First-principles data

Calculations on SnPdMg [No. 62] with GGA-PBE yield a conventional cell volume (Z = 4) of 241.7 Å³ and a volume per atom of 20.14 Å³.
With LDA, we obtain for Al5NbTi2 [No. 47] a conventional cell volume of 122.7 Å³, a number of formula units Z of 1 and a volume per atom of 15.34 Å³.
Calculations on Hf2Zr2O [P4/mmm] with r²SCAN yield a conventional cell volume (5 atoms) of 92.52 Å³.
With GGA-PBE, we obtain for Ir3Sc [No. 194] a conventional cell volume of 123.3 Å³, a number of formula units Z of 2 and a volume per atom of 15.41 Å³.
Calculations on Sc2CaHfO6 [R3] with GGA-PBE yield a conventional cell volume (hexagonal axes, 30 atoms) of 381.9 Å³.
Calculations on Sc2Ru3Co [R-3m] with GGA-PBEsol yield a conventional cell volume (hexagonal axes, Z = 3) of 272.2 Å³.
Calculations on NaCl-type BaS with GGA-PBE yield a conventional cell volume (Z = 4) of 267.2 Å³.
With r²SCAN, we obtain for NaAlSe2 [I4/mcm] a conventional cell volume of 368.4 Å³, a number of formula units Z of 4 and a volume per atom of 23.03 Å³.
Calculations on SnCaFr2Cl6 [No. 225] with r2SCAN+rVV10 yield a conventional cell volume of 1315 Å³ and a number of formula units Z of 4.
With GGA-PBEsol, we obtain for RbNaH2O2 [Pm] a conventional cell volume of 94.15 Å³, a number of formula units Z of 1 and a volume per atom of 15.69 Å³.
Calculations on MnPt [No. 221] with GGA-PBEsol (remark: not the ground state) yield a conventional cell volume of 29.11 Å³ and a number of formula units Z of 1.
With PW91, we obtain for Mg3As2 [Pn-3m] a conventional cell volume (Z = 2) of 239.5 Å³ and a volume per atom of 23.95 Å³.
Calculations on orthorhombic perovskite YLaO3 with r²SCAN yield a conventional cell volume of 305.1 Å³ and a number of atoms in the cell of 20.
With r²SCAN, we obtain for cubic perovskite SrLiH3 a conventional cell volume (5 atoms) of 54.65 Å³.
Calculations on B2 GaRu with PW91 yield a conventional cell volume (2 atoms) of 27.88 Å³.
With r2SCAN+rVV10, we obtain for CuK4CsAs2 [No. 194] a conventional cell volume (Z = 2) of 542.1 Å³.
With r2SCAN+rVV10, we obtain for YCuOSe [R-3m] a conventional cell volume (hexagonal axes) of 395.5 Å³ and a number of formula units Z of 6.
With GFN1-xTB (tight binding), we obtain for VTi2CrC4 [No. 12] a conventional cell volume (16 atoms) of 137.7 Å³.
Calculations on Fe2Ir2O7 [Fd-3m] with PBE+U yield a conventional cell volume of 950.4 Å³, a number of atoms in the cell of 88 and a volume per atom of 10.80 Å³.
Calculations on Sc15C19 [No. 128] with r²SCAN yield a conventional cell volume (Z = 2) of 829.6 Å³.
With MACE-MPA-0 (machine-learned potential), we obtain for WTeO6 [No. 99] a conventional cell volume (8 atoms) of 113.0 Å³ and a volume per atom of 14.12 Å³.
With GGA-PBEsol, we obtain for LaRhPdSbAs [P4/nmm] a conventional cell volume of 201.8 Å³ and a number of formula units Z of 2.
Calculations on MoWTaC2 [No. 160] with PET-MAD-S 1.6 (machine-learned potential) yield a conventional cell volume (hexagonal axes) of 180.2 Å³ and a number of atoms in the cell of 15.
With GAM, we obtain for ordered Sc0.2In0.6Al0.2N [No. 44] a conventional cell volume (20 atoms) of 296.7 Å³ and a volume per atom of 14.84 Å³.